Computed values

We ran r²SCAN on LaMgSn (P4/nmm, No. 129) and found that its site moments (La) is 0.32 μB, its site moments (Mg) is 0.04 μB and its site moments (Sn) is -0.05 μB. We ran r²SCAN on a selenium-for-sulfur substitution (Se_S) (site 1 of 4) in Zr₂TiVS₈ (P3̄m1, No. 164) (1 in 24) and found that its net spin moment of the cell is 3 μB and its largest spin moment on one atom is 1.350 μB. We ran r²SCAN on Y2Ni3RhGe4 (P-4m2) and found that its states at the Fermi level per eV per atom of its element (Y 4d) is 0.57, its states at the Fermi level per eV per atom of its element (Ni 3d) is 0.39, its states at the Fermi level per eV per atom of its element (Rh 4d) is 0.53, its states at the Fermi level per eV per atom of its element (Ge 4s) is 0.031 and its states at the Fermi level per eV per atom of its element (Ge 4p) is 0.27. When Cs5BaMg6Mn6Bi12 (Pmm2) is calculated with r²SCAN, the net moment is 0.00 μB/atom. We ran G0W0+BSE on N (Cmcm, No. 63) (at 3 GPa) and found that its binding energy of the lowest direct exciton is 5.002 eV, its energy of the lowest bright exciton is 11.55 eV and its refractive index at 589 nm with excitons is 1.401. Measurements on N2 (solid) at ambient pressure find a refractive index of 1.22 (at 488 nm, 60 K). When VMo2B2 (Cmmm) is calculated with r²SCAN, the quadrupole coupling size (Mo) is 0.821 MHz, the highest NQR line (Mo) is 0.242 MHz, the field gradient Vzz (B) is 0.21 ×10²¹ V/m², the field gradient's asymmetry (B) is 0.20, the quadrupole coupling size (B) is 0.206 MHz and the highest NQR line (B) is 0.103 MHz. When rutile GeO₂ (P4₂/mnm, No. 136) is calculated with r²SCAN, the distance to the next valence band is 0.72 eV. When Sr₃Cu₂FeO₉ (P3̄m1, No. 164) is calculated with r²SCAN, the net moment is 0.00 μB/atom. We ran AM05 on PdNi₂Ga (P4/mmm, No. 123) (+1.6% biaxial strain in the (110) plane) and found that its volume is 12.4 Å³/atom. We ran r2SCAN with HSE06's shift on glassy 29.2B₂O₃·24.6Al₂O₃·46.2SiO₂ (remark: a learned potential made the glass) and found that its calculated Tauc gap is 7.093 eV and its refractive index at 633 nm is 1.496. When GaAl2PAs2 (Imm2) is calculated with PET-OMAD-S (machine-learned potential), the elastic Debye temperature is 370.6 K. We ran r2SCAN+rVV10 on La₂Ru₂I (P6₃/mmc, No. 194) and found that its plasma frequency is 1.85 eV, its rms Fermi velocity is 3.55 ×10⁵ m/s, its resistivity times mean free path is 57.2 ×10⁻¹⁶ Ω m², its lowest plasma frequency is 0.54 eV, its highest plasma frequency is 2.23 eV and its resistivity times mean free path along best axis is 39.9 ×10⁻¹⁶ Ω m².